Simulation summary

According to modified Tersoff (force field), BC8 Si has a cell volume V (16 atoms) of 289.7 Å³.
At the rVV10 level, Ge3Te4 (R-3m) shows a unit cell volume (hexagonal axes, Z = 3) of 613.7 Å³.
At the r²SCAN+D3(BJ) level, Cl1 La1 Se1 (Pmmn) shows a unit cell volume of 175.7 Å³ and a number of formula units Z of 2.
At the r2SCAN meta-GGA level, Nb3Rh (Fm-3m) shows a unit-cell volume (16 atoms) of 267.4 Å³.
According to MACE-MPA-0 (machine-learned potential), Ag3 Sb1 (Pmmn) has a conventional cell volume (8 atoms) of 160.6 Å³ and a volume per atom of 20.08 Å³.
At the HSE06 hybrid DFT level, Cu1 Ni1 (Pm-3m) shows a unit-cell volume (Z = 1) of 23.01 Å³ and a volume per atom of 11.50 Å³.
At the DFT (PBEsol) level, zinc-blende CdTe (F-43m) shows a unit cell volume of 274.0 Å³ and a number of atoms in the cell of 8.
According to DFT (PBEsol), Ge1 Nb1 Pt1 (Pnma) has a unit cell volume (Z = 4) of 188.9 Å³.
According to DFT (PBEsol), As1 Mn1 O3 (R3m) has a conventional cell volume (hexagonal axes) of 187.4 Å³ and a number of atoms in the cell of 15.
According to PET-OMat-S (machine-learned potential), Nb2 Zr1 (Fmmm) has a conventional cell volume (Z = 4) of 238.7 Å³ and a volume per atom of 19.89 Å³.
At the r²SCAN+U level, hübnerite (MnWO4) shows a conventional cell volume of 139.2 Å³, a number of atoms in the cell of 12 and a volume per atom of 11.60 Å³.
According to r²SCAN+rVV10, Lu1 Pr1 Se3 (Cmcm) has a volume of the unit cell (20 atoms) of 519.8 Å³.
According to DFT (PBE), B4 Fe1 Lu2 (Ibam) has a cell volume of 394.2 Å³ and a number of formula units Z of 4.
According to DFT (PBE), tetragonal LaC2 (I4/mmm) has a unit cell volume of 102.9 Å³, a number of formula units Z of 2 and a volume per atom of 17.16 Å³.
According to PBE+U, F1 O3 V2 (Pc) has a volume of the conventional unit cell of 127.7 Å³ and a number of atoms in the cell of 12.
At the r²SCAN+rVV10 level, Cd1 Sb2 Zn1 (Pca2_1) shows a unit cell volume (16 atoms) of 423.8 Å³.
According to r2SCAN meta-GGA, Mn3 Si1 (Fm-3m) has a volume of the unit cell (16 atoms) of 180.2 Å³ and a volume per atom of 11.26 Å³.
According to DFT (PBEsol), Cl6 Fr2 K1 Tl3 (Amm2) has a cell volume V (24 atoms) of 867.6 Å³.
According to r²SCAN+U, Li7 O12 Ti5 (P1) has a cell volume V (24 atoms) of 218.6 Å³.
At the r2SCAN meta-GGA level, C1 K2 N4 O5 (P2_1/c) shows a unit cell volume (Z = 4) of 662.9 Å³.
According to r²SCAN+SOC, Al2 Cu3 Ge1 (R-3m) has a cell volume (hexagonal axes) of 246.6 Å³ and a number of formula units Z of 3.
According to MACE-MPA-0 (machine-learned potential), Ag2 Ge1 O3 (Cmc2_1) has a cell volume V (Z = 4) of 361.0 Å³.
According to r²SCAN+U, La2NiTcO6 (P21/c) has a cell volume V (20 atoms) of 250.2 Å³.
According to r2SCAN meta-GGA, Co1 Mn1 (Pnma) has a volume of the conventional unit cell (8 atoms) of 80.61 Å³.